Computed values

With DFT (PBEsol), we obtain for YSc2InN4 [Pmmm, no. 47] a calculated smallest valence-to-conduction band gap at the same k-point of 0.688 eV.
Calculations on Fe5IrAl6 [Cmmm, no. 65] with r2SCAN meta-GGA yield a mean Bader charge on iron atoms of -1.31 e, a mean Bader charge on iridium atoms of -3.60 e and a mean Bader charge on aluminum atoms of 1.69 e.
Calculations on Y4Rh3In [P4/mmm, no. 123] with r2SCAN meta-GGA yield an electric field gradient Vzz at Y of 0.88 ×10²¹ V/m², a η of the EFG at Y of 0.49, an electric field gradient Vzz at In of -2.00 ×10²¹ V/m², a η of the EFG at In of 0.00, an In quadrupolar coupling constant CQ (absolute value) of 37.3 MHz and a highest In NQR frequency of 6.22 MHz.
With HSE06 hybrid DFT, we obtain for Zr substituting for Hf (Zr_Hf) in amorphous O-La-Hf (18.2 at.% La and 18.2 at.% Hf, balance O) (arithmetic mean over sites) (remark: this method missed its lab check; a learned potential made the glass) a vertical (Franck–Condon) -1 → 0 transition level above the VBM of 3.50 eV and a vertical defect level below Ec, charge state -1 to 0 of 1.83 eV.
Calculations on LaTiRh2Al [I-4m2, no. 119] with r2SCAN meta-GGA yield an absorption cross section per unit volume of a small sphere in water from 400 to 700 nm of 12 μm²/μm³ and an absorption cross section per unit volume of a small sphere in water from 700 to 1350 nm of 5.8 μm²/μm³.
Calculations on SrY2Te4 [P2/m, no. 10] with r2SCAN+rVV10 and r2SCAN yield an electron polaron coupling constant α of 1.23, a stabilisation energy of the electron polaron of 28 meV, a polaron effective mass m*p (electron) of 0.51 mₑ, a Fröhlich coupling constant α for holes of 1.23, a polaronic binding energy of a hole of 27 meV and a polaron mass for holes of 0.50 mₑ.
With r2SCAN meta-GGA, we obtain for HfNi6Sn [P4/mmm, no. 123] a density of electronic states at εF of 0.24 per eV per atom.
With r2SCAN meta-GGA, we obtain for La2CF [R-3m, no. 166] a density of electronic states at εF of 0.37 per eV per atom.
With HSE06 + SOC, we obtain for n-type carriers in MgHgS2 [R3m, no. 160] a maximum power factor divided by relaxation time at room temperature of 1.6 ×10¹⁰ W/(m K² s), a maximum power factor divided by relaxation time at 600 K of 4.5 ×10¹⁰ W/(m K² s) and a maximum power factor divided by relaxation time at 900 K of 8.1 ×10¹⁰ W/(m K² s).
Calculations on K2BeSnS4 [I-4] with r2SCAN+rVV10 yield a number of electrons in occupied 3p states per K atom of 6.0, a K 3p-band center vs. VBM (occupied states) of -12.80 eV, a number of electrons in occupied 5s states per Sn atom of 1.2, a Sn 5s-band center vs. VBM (occupied states) of -7.86 eV, a number of electrons in occupied 5p states per Sn atom of 2.0 and a number of electrons in occupied 3p states per S atom of 4.8.
Calculations on BaAu11Sn [C2/m, no. 12] with r2SCAN meta-GGA yield a worst-axis resistivity scaling figure of merit ρ0 × λ of 26.0 ×10⁻¹⁶ Ω m².
Calculations on the N self-interstitial (N_i) in Mg3WN4 [Pmn21, no. 31] (growth conditions giving the lowest defect formation energy) with r2SCAN with HSE06 band edges (remark: further charges may be stable) yield a defect formation enthalpy with the Fermi energy at midgap of 3.84 eV.